According to PBEsol, Ga4BSb5 (I-4) has a speed of sound (shear waves, polycrystal) of 2.560 km s⁻¹ and a Debye temperature from elastic constants of 285.3 K.
According to r²SCAN, V2Co3Si (P63/mmc) has a net magnetization of 0.0 μB per atom.
According to r2SCAN+rVV10, Ba2Y2Bi2S (I4/mmm) has a plasma frequency ω_p of 2.36 eV, a √⟨v_F²⟩ of 3.03 ×10⁵ m/s, a bulk resistivity × electron mean free path of 29.4 ×10⁻¹⁶ Ω m², a minimum unscreened plasma frequency of 1.74 eV, a maximum plasma frequency of 2.62 eV and a product of resistivity and electron mean free path along the most favourable axis of 24.9 ×10⁻¹⁶ Ω m².
At the r2SCAN+rVV10 level, Pb2Cu3Cl8 (C2/m) shows a J_s of 0.037 T and a spin polarization at the Fermi level of -100 %.
According to r²SCAN, MnPd6Cu2 (C2/m) has an EFG V_zz (Mn) of -1.83 ×10²¹ V/m², a Mn quadrupolar asymmetry parameter η_Q of 0.16, an absolute value of the nuclear quadrupole coupling constant of manganese of 14.6 MHz, a highest-frequency Mn NQR line of 4.36 MHz, an EFG V_zz (Cu) of -0.87 ×10²¹ V/m² and a Cu quadrupolar asymmetry parameter η_Q of 0.34.
At the r2SCAN+rVV10 level, the 1L PtSe2/NiTe2 interface shows an unrelaxed work of adhesion of 0.317 J/m^2, an interlayer distance of 3.259 Å, a WF of the contact of 4.667 eV and a shift of the vacuum level caused by the 2D overlayer of 0.154 eV.
At the r2SCAN with HSE06 band edges level, hydrogen in an interstitial position (H_i) in RuGa3 (P4_2/mnm) (in the growth regime where the defect forms most readily) shows a midgap formation energy of 1.08 eV.
At the r2SCAN+rVV10 level, Rb2PmDySe4 (P2/m) shows a hole effective mass along a of 0.52 m_0, a b-axis hole effective mass of 0.52 m_0 and an effective mass of holes along c* of 3.2 m_0.
At the r²SCAN level, Mg2CdZnS4 (Cm) shows a S-site bond length averaged over the 4 nearest neighbours of 2.445 Å.
At the r²SCAN level, Pu3HfO7 (Cmcm) shows an atomic volume of 14 A^3/atom.
At the r2SCAN with HSE06 band edges level, Mg on Zn's site in MgZnO2 (Pmc21) (in the growth that favours it most) shows a midgap formation energy of 0.15 eV.
According to r²SCAN, Ni2SiO4 (Pnma) has a shear modulus μ of 80 GPa and a modulus of elasticity in tension of 206 GPa. Experimentally, it has a shear modulus of 80.7 GPa (olivine, single crystal, 298 K, Hill average of single-crystal constants, Brillouin scattering).
At the r²SCAN level, ZrTiSbAs (P-3m1) shows an interband ε_2 at 3 eV of 16 and an interband ε_2 at 5 eV of 9.2.
According to r²SCAN, YPdIn (P-62m) has an EFG V_zz (Y) of 2.27 ×10²¹ V/m², an Y quadrupolar asymmetry parameter η_Q of 0.51, an EFG V_zz (In) of -6.02 ×10²¹ V/m², an In quadrupolar asymmetry parameter η_Q of 0.42, an absolute value of the nuclear quadrupole coupling constant of indium of 112 MHz and a highest-frequency In NQR line of 18.5 MHz.
At the r²SCAN level, Li4Ag4Al (I4/mmm) shows a spectral reflectance R(λ) at 450 nm of 65 %, a spectral reflectance R(λ) at 550 nm of 79 %, a spectral reflectance R(λ) at 633 nm of 82 % and a spectral reflectance R(λ) at 650 nm of 82 %.
According to r²SCAN, Pa4VO10 (R-3m) has a net magnetization of 0.0 μB per atom.
According to r2SCAN with HSE06 band edges, cadmium-site indium (In_Cd) in CdZnSi2P4 (I-4) (in the growth regime where the defect forms most readily) has a midgap formation energy of -0.08 eV.
At the r²SCAN level, Zn2GeF8 (C2/m) shows a slope of E_g versus pressure of 23.0 meV/GPa, a computed hydrostatic deformation potential of the gap (dE_g/dlnV) of -1.83 eV, a computed dE_g^dir/d ln V of -1.82 eV and a bulk modulus of elasticity of 79.4 GPa.
At the r2SCAN+U level, Li2MnFe(BO3)2 (Cc) shows a Weiss constant θ of 7.9 K.
According to PBEsol, In3Ga2N2As3 (Cm) has an average DOS within approximately ±0.2 eV of the Fermi level of 0.096 states/eV per atom.
At the r²SCAN level, BeWO3 (P2_1/c) shows a shear modulus μ of 145.3 GPa and a modulus of elasticity in tension of 368 GPa.
At the r2SCAN and r2SCAN+rVV10 level, Cd2Zn2TeSe3 (C2) (remark: signs depend on the cell's orientation) shows an EO coefficient r63 of 1.99 pm/V and an EO coefficient r22 of 0.16 pm/V.
According to r²SCAN, Cd2Ge (Fm-3m) has a lowest optical-branch frequency at the BZ center (negative for an imaginary mode) of 97.03 cm-1.
At the r²SCAN level, Y2TeO6 (P321) shows a shear modulus μ of 49 GPa and a modulus of elasticity in tension of 131 GPa.